Simulation summary

Calculations on Ga2TaSbO8 (Cmmm, No. 65) with GGA-PBEsol yield a volume of the conventional unit cell (24 atoms) of 261.2 Å³.
Calculations on Y2PdAg (Fm-3m, No. 225) with r²SCAN yield a volume of the conventional unit cell of 361.3 Å³, a number of atoms in the cell of 16 and a volume per atom of 22.58 Å³.
Calculations on K2LiAlP2 (Ibam, No. 72) with GGA-PBEsol yield a volume of the conventional unit cell (Z = 4) of 541.1 Å³ and a volume per atom of 22.55 Å³.
With r²SCAN, we obtain for Li2YGe (Fm-3m, No. 225) a volume of the conventional unit cell of 269.9 Å³ and a number of formula units Z of 4.
With LAK, we obtain for Sc2YAlO6 (R3, No. 146) a volume of the conventional unit cell (hexagonal axes, Z = 3) of 344.7 Å³.
With rev-vdW-DF2, we obtain for Ge2Sb2S2Te3 (Cm) a volume of the conventional unit cell (Z = 2) of 497.2 Å³.
With r²SCAN, we obtain for Mg2ZnCd2O5 (Imm2) a volume of the conventional unit cell of 268.4 Å³ and a number of formula units Z of 2.
Calculations on 1T-TiSe2 (P-3m1, No. 164) with PBE+D3(BJ) yield a volume of the conventional unit cell of 61.51 Å³ and a number of atoms in the cell of 3.
Calculations on C15 Laves phase BaPd2 (Fd-3m, No. 227) with PET-OMat-S (machine-learned potential) yield a volume of the conventional unit cell of 536.1 Å³ and a number of atoms in the cell of 24.
Calculations on Y2TiS5 (Pbam, No. 55) with rev-vdW-DF2 yield a volume of the conventional unit cell (16 atoms) of 313.4 Å³.
Calculations on Ni2AgSb (Fm-3m) with HSE06 yield a volume of the conventional unit cell of 230.5 Å³ and a number of atoms in the cell of 16.
With GGA-PBEsol, we obtain for HgZn5S3Se3 (P3m1, No. 156) a volume of the conventional unit cell of 260.8 Å³, a number of formula units Z of 1 and a volume per atom of 21.74 Å³.
With r2SCAN+rVV10, we obtain for CuGaO2 (P4mm, No. 99) a volume of the conventional unit cell of 48.10 Å³ and a number of formula units Z of 1.
With r2SCAN+SOC, we obtain for ScHfN (P-6m2) a volume of the conventional unit cell of 92.52 Å³ and a number of formula units Z of 2.
With GGA-PBEsol, we obtain for Am (I4/mmm, No. 139) (remark: doubtful) a volume of the conventional unit cell of 46.32 Å³, a number of atoms in the cell of 2 and a volume per atom of 23.16 Å³.
With GGA-PBE, we obtain for La2MnGaO6 (I4/m, No. 87) a volume of the conventional unit cell (20 atoms) of 243.2 Å³.
Calculations on Ca4AcO(BO3)3 (Cm, No. 8) with r²SCAN yield a volume of the conventional unit cell of 476.3 Å³, a number of atoms in the cell of 36 and a volume per atom of 13.23 Å³.
With LDA, we obtain for MoRuGe (P-6m2, No. 187) a volume of the conventional unit cell (Z = 1) of 42.11 Å³.
Calculations on CsLiTeBr4Cl2 (C2, No. 5) with r²SCAN yield a volume of the conventional unit cell (18 atoms) of 668.3 Å³.
With r²SCAN, we obtain for K4Tl3ScO8 (R-3m, No. 166) a volume of the conventional unit cell (hexagonal axes) of 731.0 Å³ and a number of atoms in the cell of 48.
Calculations on TiTaRe2 (P3m1, No. 156) with r²SCAN yield a volume of the conventional unit cell of 196.1 Å³ and a number of formula units Z of 3.
Calculations on In3AlBi4 (R3m) with OFR2 yield a volume of the conventional unit cell (hexagonal axes, 24 atoms) of 864.5 Å³ and a volume per atom of 36.02 Å³.
With GGA-PBEsol, we obtain for D019 Ni3Sn a volume of the conventional unit cell of 99.37 Å³ and a number of atoms in the cell of 8.
With AM05, we obtain for MgAg2SiS4 (P-42m, No. 111) a volume of the conventional unit cell of 171.7 Å³ and a number of formula units Z of 1.